Calculated properties

- monoclinic BiSb3O8 [C2]: r²SCAN+rVV10 cell volume V (Z = 2) 305.8 Å³, volume per atom 12.74 Å³
- monoclinic AgZn4 [C2/m]: DFT-PBEsol unit cell volume 145.0 Å³, number of atoms in the cell 10, volume per atom 14.50 Å³
- rhombohedral CsKGaInCl6 [R3]: optB88-vdW cell volume V (hexagonal axes, 30 atoms) 902.0 Å³
- NiCu4Al2 [R3m]: DFT-PBEsol volume of the unit cell (hexagonal axes, 21 atoms) 255.3 Å³, volume per atom 12.16 Å³
- cubic Y4PN3 [Pm-3m]: DFT (LDA) cell volume V (Z = 1) 127.3 Å³
- tetragonal ThNI [P4/nmm]: rev-vdW-DF2 unit cell volume (6 atoms) 155.5 Å³
- tetragonal TaO2 [I41/amd]: DFT (r2SCAN) volume of the unit cell 140.9 Å³, number of formula units Z 4
- trigonal Ge2Sb2S5 [P-3m1]: DFT (LDA) conventional cell volume (Z = 1) 187.8 Å³